Simulation summary

[r2SCAN] monoclinic CoP2 (#14), at 600 K: a-axis phonon thermal conductivity κ_ph = 24 W/mK, b-direction phonon thermal conductivity k_ph = 29 W/mK, c-axis lattice thermal conductivity = 26 W/mK
[r2SCAN] RaBe2P2 (I4/mmm): m_e* (∥ ab) = 0.37 m_e, electron m* (∥ c) = 1.5 m_e
[r2SCAN] monoclinic CaCdCl2O2Pb (#8): effective mass of holes at 5° to the ab-plane normal = 1.1 m_e, m*_h,b = 2.3 m_e, m_h at 5° to [100] = 5.6 m_e
[AMSET (on r2SCAN's bands)] tetragonal In2PSb (#122): μ_e in the photovoltaic cell = 8920.2 cm2/V·s, hole mobility in the cell = 306.3 cm2/V·s
[rVV10] tetragonal CaGePt2Si (#129): atomic volume = 19 Å3/atom
[r2SCAN] tetragonal Ba4C2CuLiO10 (#121): band-gap shift per unit pressure = 19.1 meV/GPa, calculated ∂E_g/∂(ln V) = -1.47 eV, calculated V(∂E_g^dir/∂V) = -1.60 eV, modulus of hydrostatic compression = 76.8 GPa
[r2SCAN] orthorhombic Ba3Ga4Zn2 (#65): density = 5.27 g cm⁻³, E_coh per atom = 2.70 eV per atom, D(E_F) = 0.63 per eV per atom
[PBEsol] orthorhombic AlCu2Ni2Rh (#44): calculated energy gap = 0.0 eV